According to r²SCAN, IrGa (space group C2/m) has an average atomic basin volume of iridium from Bader analysis of 17.9 Å3 and an average atomic basin volume of gallium from Bader analysis of 10.4 Å3.

According to r²SCAN, ScRh2 (space group Fd-3m) has a G of 81.1 GPa, a tensile modulus of 213 GPa, a ν of 0.31, a ρ_calc of 8.58 g cm⁻³, a bulk modulus B of 189 GPa and a universal elastic anisotropy index of 0.38.

According to GGA-PBEsol, Ca2CdNi2 (space group Immm) has a lowest q = 0 optical phonon frequency ν_opt (minus sign if imaginary) of 100.7 cm⁻¹.

According to r²SCAN+U, CuCo2(PO4)2 (space group P-1) has an average atomic basin volume of copper from Bader analysis of 11.1 Å3, an average atomic basin volume of cobalt from Bader analysis of 10.2 Å3, an average atomic basin volume of phosphorus from Bader analysis of 2.7 Å3 and an average atomic basin volume of oxygen from Bader analysis of 13.5 Å3.

According to r²SCAN+rVV10 with HSE06 band edges, a Pr(Ca) center in Ca6Bi2AsP (space group P21/c) (site 4e at 0.25 0.69 0.05, in the growth that favours it most) (remark: further charges may be stable) has an E_f(q = +1, E_F = E_VBM) of -0.11 eV and an E_f(q = -1, E_F = E_VBM) of 2.89 eV.

At the r²SCAN level, HfAuZn11 (space group C2/m) shows an EFG tensor eigenvalue V_zz for Hf of -3.20 ×10²¹ V/m², a magnitude of the Hf quadrupole coupling constant of 261 MHz and a frequency of the uppermost Hf NQR line of 54.1 MHz.

According to r²SCAN+rVV10, a Bi(Sn) center in BaGaSnH (space group P3m1) (1 in 9) (remark: doubtful) has a substitution energy of 0.23 eV.

According to r²SCAN, NiPtSi2 (space group Pmn21) has a speed of sound (shear waves, polycrystal) of 2.970 km s⁻¹ and a θ_D from the mean sound velocity of 413.9 K.

According to r²SCAN, LaYRhPt (space group Amm2) has an enthalpy of formation of -1.05 eV atom⁻¹.

At the r²SCAN level, a (010)-oriented surface of barium tellurite (BaTeO3) (space group P21/m) (top layer O, then BaTeO) shows a calculated E_g,surf of 3.15 eV.

At the r²SCAN+rVV10 level, Pb4La2O7 (space group P-1) shows a 4f orbital population per La atom (occupied states) of 0.2, a VBM-referenced center of mass of the occupied La 4f partial DOS of -1.35 eV, a 2p orbital population per O atom (occupied states) of 4.8 and a VBM-referenced center of mass of the occupied O 2p partial DOS of -1.86 eV.

According to r²SCAN+U, NaMoP2O7 (space group P21/c) has an enthalpy of formation of -2.45 eV atom⁻¹.